Computed values

crystal & space group & method & result \\
\hline
ScOBr & Pmmn & r2SCAN+rVV10 and r2SCAN & Fröhlich coupling constant α for holes 3.51; hole polaron stabilization energy 205 meV; average longitudinal optical (LO) phonon energy 56 meV \\
KTe$_{3}$O$_{6}$F & R-3 & r2SCAN meta-GGA & Fröhlich coupling constant α for holes 5.62; average longitudinal optical (LO) phonon energy 53 meV \\
Li7TaO6 & R3 & r2SCAN meta-GGA & Fröhlich coupling constant α for holes 4.28; hole polaron stabilization energy 374 meV; average longitudinal optical (LO) phonon energy 83 meV \\
CaNbO$_{2}$N & Pmc2$_{1}$ & r2SCAN meta-GGA & Fröhlich coupling constant α for holes 2.61; hole polaron stabilization energy 205 meV; average longitudinal optical (LO) phonon energy 76 meV \\
Ba$_{4}$ZrSe$_{6}$ & R-3c & r2SCAN+rVV10 and r2SCAN & Fröhlich coupling constant α for holes 2.91; hole polaron stabilization energy 74 meV; polaron mass for holes 3.7 m₀; average longitudinal optical (LO) phonon energy 24 meV \\
CaMg$_{2}$WO$_{6}$ & R3 & r2SCAN meta-GGA & Fröhlich coupling constant α for holes 6.58; average longitudinal optical (LO) phonon energy 79 meV \\
Ag$_{6}$TaVSe$_{8}$ & P-4m2 & r2SCAN+rVV10 and r2SCAN & Fröhlich coupling constant α for holes 0.311; hole polaron stabilization energy 6.2 meV; polaron mass for holes 0.71 m₀; average longitudinal optical (LO) phonon energy 20 meV \\
Ca$_{5}$Zr$_{3}$F$_{22}$ & P2$_{1}$2$_{1}$2 & r2SCAN meta-GGA & Fröhlich coupling constant α for holes 17.0; average longitudinal optical (LO) phonon energy 54 meV \\
YCuO$_{3}$ & Pbcm & r2SCAN meta-GGA & Fröhlich coupling constant α for holes 1.60; hole polaron stabilization energy 85 meV; polaron mass for holes 1.7 m₀; average longitudinal optical (LO) phonon energy 52 meV \\
HfZrO$_{4}$ & I4$_{1}$md & r2SCAN meta-GGA & Fröhlich coupling constant α for holes 3.44; hole polaron stabilization energy 298 meV; polaron mass for holes 4.2 m₀; average longitudinal optical (LO) phonon energy 83 meV \\
Ca$_{5}$Se$_{4}$S & Immm & r2SCAN+rVV10 and r2SCAN & Fröhlich coupling constant α for holes 1.65; hole polaron stabilization energy 59 meV; polaron mass for holes 0.82 m₀; average longitudinal optical (LO) phonon energy 35 meV \\
YSi3N5 & P212121 & r2SCAN meta-GGA & Fröhlich coupling constant α for holes 5.24; hole polaron stabilization energy 352 meV; average longitudinal optical (LO) phonon energy 63 meV \\
Li3Ba2NbN4 & C2/c & r2SCAN meta-GGA & Fröhlich coupling constant α for holes 3.96; hole polaron stabilization energy 184 meV; average longitudinal optical (LO) phonon energy 44 meV \\